First-principles data

We ran HSE06 hybrid DFT on IrSnGaPtS2 [P2_1] and found that its cell volume (Z = 2) is 215.8 Å³ and its volume per atom is 17.98 Å³.
We ran HSE06 hybrid DFT on Zr2Pd [I4/mcm] and found that its cell volume is 240.9 Å³ and its number of atoms in the cell is 12.
We ran r2SCAN meta-GGA on CeLiRbO3 [Cmcm] and found that its cell volume is 392.6 Å³ and its number of formula units Z is 4.
We ran DFT (PBEsol) on Mn2Pt3Au3 [Pmmm] and found that its cell volume is 123.3 Å³ and its number of formula units Z is 1.
When PtOS [P3m1] is calculated with rev-vdW-DF2, the cell volume is 42.65 Å³ and the number of formula units Z is 1.
When TiZr3O8 [I-42m] is calculated with DFT (PBEsol), the cell volume is 262.2 Å³ and the number of formula units Z is 2.
We ran MS-B86bl on InGa2AsBi2 [I-4m2] and found that its cell volume (Z = 2) is 373.9 Å³ and its volume per atom is 31.16 Å³.
When CaRh2O4 [Pnma] is calculated with r2SCAN meta-GGA, the cell volume is 303.2 Å³, the number of atoms in the cell is 28 and the volume per atom is 10.83 Å³.
We ran r2SCAN+rVV10 on KGaSb4 [Pnma] and found that its cell volume (24 atoms) is 772.6 Å³ and its volume per atom is 32.19 Å³.
When Ti2LiN3 [C2/m] is calculated with r2SCAN meta-GGA, the cell volume is 223.9 Å³ and the number of formula units Z is 4.
When Ti4Ni4SiGe3 [Pm] is calculated with DFT-LDA, the cell volume is 154.5 Å³ and the number of formula units Z is 1.
We ran EAM (force field) on PdPtFe2 [Pmmm] and found that its cell volume is 52.02 Å³ and its number of atoms in the cell is 4.
We ran SevenNet-l3i5 (machine-learned potential) on Fe2TiLaGe2 [P-3m1] and found that its cell volume (Z = 1) is 104.1 Å³.
When Tl2S3 [Cmc21] is calculated with r2SCAN+rVV10, the cell volume is 520.4 Å³, the number of atoms in the cell is 20 and the volume per atom is 26.02 Å³.
We ran r2SCAN meta-GGA on CoMo3Zr2 [P6_3/mmc] and found that its cell volume is 206.4 Å³ and its number of atoms in the cell is 12.
When NpNa3Cl6 [R-3] is calculated with r2SCAN+rVV10, the cell volume (hexagonal axes) is 811.5 Å³ and the number of atoms in the cell is 30.